1T-SnSe2 (space group P-3m1), Br on Se's site by DFT-HSE06 (remark: further charges may be stable) → (+1/0) thermodynamic transition level above the valence band edge 1.28 eV, donor ionization energy (+1/0) 0.02 eV
hexagonal silicon pyrophosphate (SiP$_{2}$O$_{7}$) (space group P6$_{3}$/m), Al-for-Si substitution ($\mathrm{Al_{Si}}$) by r2SCAN with HSE06 band edges (remark: further charges may be stable) → acceptor ionization energy (0/−1) 2.02 eV, (0/−1) thermodynamic transition level below the conduction band edge 6.17 eV
monoclinic IGZO (InGaZnO$_{4}$) (space group P2/m), vacancy-Si pair ($\mathrm{V_{In}}$–$\mathrm{Si_{Ga}}$), ordered alloy by DFT-HSE06 (remark: Si_Ga–v_In(+2) can rearrange into a lower defect; the host may rearrange around Si_Ga–v_In(+2); a lower state of Si_Ga–v_In(+2) may be missing; Si_Ga–v_In(+1) can rearrange into a lower defect; the host may rearrange around Si_Ga–v_In(+1); Si_Ga–v_In can rearrange into a lower defect) → (+2/+1) thermodynamic transition level above the valence band edge 0.48 eV, (+2/+1) thermodynamic transition level below the conduction band edge 2.50 eV
orthorhombic ZnInAlO$_{4}$ (space group Cmcm), Si-for-Al substitution ($\mathrm{Si_{Al}}$) by DFT-HSE06 → (+1/0) thermodynamic transition level above the valence band edge 3.30 eV, donor ionization energy (+1/0) 0.03 eV